We ran r²SCAN on geikielite (magnesium metatitanate) in R-3 and found that its strongest infrared line is 326 cm-1, its strongest infrared line's intensity is 1404 km/mol, its total infrared intensity is 5625 km/mol and its highest polar longitudinal frequency is 815 cm-1.
When Ba₂CuP₂O₈ in C2/m is calculated with r2SCAN and HSE06, the strongest infrared line is 930 cm-1, the strongest infrared line's intensity is 2226 km/mol, the total infrared intensity is 7519 km/mol and the highest polar longitudinal frequency is 1155 cm-1.